Crystal & Space group & System & Theory & Remark & Result \\
\hline
cubic elpasolite cesium sodium yttrium fluoride & - & conduction electrons & HSE06 + SOC & - & S (600 K, doping 1e+18 cm⁻³) -482 μV/K; S (600 K, doping 1e+19 cm⁻³) -287 μV/K; S (600 K, doping 1e+20 cm⁻³) -115 μV/K \\
tetragonal ZnCu$_2$Sr$_2$O$_2$Se$_2$ & I4/mmm & hole transport & r²SCAN + SOC & The undoped crystal's own electrons and holes change the coefficient by 10 μV/K or more up to 10¹⁸ per cm³ at 900 K, and the second set's often at heavier doping and lower temperature too. Those values hang on the gap, and on giving electrons and holes the same relaxation time. r2SCAN usually makes a gap too narrow. HSE06 gives these bands a gap of 1.86 eV & S (600 K, doping 1e+18 cm⁻³) 694 μV/K; S (600 K, doping 1e+19 cm⁻³) 496 μV/K; S (600 K, doping 1e+20 cm⁻³) 303 μV/K; S (600 K, doping 1e+21 cm⁻³) 131 μV/K \\
AlGeTe & R-3m & holes & HSE06 + SOC & - & S (600 K, doping 1e+18 cm⁻³) 479 μV/K; S (600 K, doping 1e+19 cm⁻³) 285 μV/K; S (600 K, doping 1e+20 cm⁻³) 119 μV/K \\
K2ZrGe2O7 & C2/c & holes & r²SCAN + SOC & - & S (600 K, doping 1e+18 cm⁻³) 797 μV/K; S (600 K, doping 1e+19 cm⁻³) 599 μV/K; S (600 K, doping 1e+20 cm⁻³) 401 μV/K; S (600 K, doping 1e+21 cm⁻³) 209 μV/K \\
rhombohedral GaAuO$_2$ & R$\bar{3}$m & conduction electrons & r²SCAN + SOC & The undoped crystal's own electrons and holes change the coefficient by 10 μV/K or more up to 10¹⁸ per cm³ at 300 K, up to 10¹⁹ at 600 K and up to 10²⁰ at 900 K, and the second set's often at heavier doping and lower temperature too. Those values, of which some even have their sign reversed, hang on the gap, and on giving electrons and holes the same relaxation time. r2SCAN usually makes a gap too narrow. HSE06 gives these bands a gap of 0.94 eV & S (600 K, doping 1e+18 cm⁻³) 52 μV/K; S (600 K, doping 1e+19 cm⁻³) -57 μV/K; S (600 K, doping 1e+20 cm⁻³) -112 μV/K \\
tetragonal CdAg$_2$GeS$_4$ & I$\bar{4}$2m & conduction electrons & r²SCAN + SOC & - & S (600 K, doping 1e+18 cm⁻³) -357 μV/K; S (600 K, doping 1e+19 cm⁻³) -174 μV/K; S (600 K, doping 1e+20 cm⁻³) -58 μV/K \\
orthorhombic lanthanum gallate & Imma & hole transport & r²SCAN + SOC & - & S (600 K, doping 1e+18 cm⁻³) 829 μV/K; S (600 K, doping 1e+19 cm⁻³) 631 μV/K; S (600 K, doping 1e+20 cm⁻³) 433 μV/K; S (600 K, doping 1e+21 cm⁻³) 238 μV/K \\
tetragonal Ga$_3$CuAs$_2$Te$_2$ & P$\bar{4}$m2 & hole transport & HSE06 + SOC & - & S (600 K, doping 1e+18 cm⁻³) 516 μV/K; S (600 K, doping 1e+19 cm⁻³) 328 μV/K; S (600 K, doping 1e+20 cm⁻³) 177 μV/K; S (600 K, doping 1e+21 cm⁻³) 84 μV/K \\
cubic SnIrNb & F$\bar{4}$3m & hole transport & HSE06 + SOC & - & S (600 K, doping 1e+18 cm⁻³) 743 μV/K; S (600 K, doping 1e+19 cm⁻³) 545 μV/K; S (600 K, doping 1e+20 cm⁻³) 350 μV/K; S (600 K, doping 1e+21 cm⁻³) 177 μV/K \\
CaAl2Si2-type BaMg2As2 & P-3m1 & holes & r²SCAN + SOC & - & S (600 K, doping 1e+18 cm⁻³) 610 μV/K; S (600 K, doping 1e+19 cm⁻³) 413 μV/K; S (600 K, doping 1e+20 cm⁻³) 228 μV/K; S (600 K, doping 1e+21 cm⁻³) 100 μV/K \\
rhombohedral K$_2$PtI$_6$O$_{18}$ & R$\bar{3}$ & hole transport & HSE06 + SOC & The holes are so heavy that they may hop rather than move in bands, which the calculation assumes & S (600 K, doping 1e+18 cm⁻³) 742 μV/K; S (600 K, doping 1e+19 cm⁻³) 543 μV/K; S (600 K, doping 1e+20 cm⁻³) 344 μV/K; S (600 K, doping 1e+21 cm⁻³) 137 μV/K \\
tetragonal ordered CdSn$_{0.5}$Si$_{0.5}$As$_2$ & I$\bar{4}$ & hole transport & r²SCAN + SOC & The undoped crystal's own electrons and holes change the coefficient by 10 μV/K or more up to 10¹⁸ per cm³ at 600 K and up to 10¹⁹ at 900 K, and the second set's often at heavier doping and lower temperature too. Those values hang on the gap, and on giving electrons and holes the same relaxation time. r2SCAN usually makes a gap too narrow. HSE06 gives these bands a gap of 0.89 eV & S (600 K, doping 1e+18 cm⁻³) 576 μV/K; S (600 K, doping 1e+19 cm⁻³) 398 μV/K; S (600 K, doping 1e+20 cm⁻³) 219 μV/K; S (600 K, doping 1e+21 cm⁻³) 91 μV/K \\
rhombohedral Sr$_6$YAlB$_6$O$_{18}$ & R$\bar{3}$ & hole transport & HSE06 + SOC & The holes are so heavy that they may hop rather than move in bands, which the calculation assumes & S (600 K, doping 1e+18 cm⁻³) 842 μV/K; S (600 K, doping 1e+19 cm⁻³) 644 μV/K; S (600 K, doping 1e+20 cm⁻³) 445 μV/K; S (600 K, doping 1e+21 cm⁻³) 247 μV/K \\
trigonal ordered HfSe$_{1.5}$S$_{0.5}$ & P$\bar{3}$m1 & hole transport & r²SCAN + SOC & The undoped crystal's own electrons and holes change the coefficient by 10 μV/K or more up to 10¹⁹ per cm³ at 900 K, and the second set's often at heavier doping and lower temperature too. Those values hang on the gap, and on giving electrons and holes the same relaxation time. r2SCAN usually makes a gap too narrow. HSE06 gives these bands a gap of 1.05 eV & S (600 K, doping 1e+18 cm⁻³) 584 μV/K; S (600 K, doping 1e+19 cm⁻³) 397 μV/K; S (600 K, doping 1e+20 cm⁻³) 212 μV/K; S (600 K, doping 1e+21 cm⁻³) 69 μV/K \\
monoclinic MoTmO$_4$Cl & C2/m & conduction electrons & HSE06 & - & S (600 K, doping 1e+18 cm⁻³) -627 μV/K; S (600 K, doping 1e+19 cm⁻³) -429 μV/K; S (600 K, doping 1e+20 cm⁻³) -237 μV/K; S (600 K, doping 1e+21 cm⁻³) -80 μV/K \\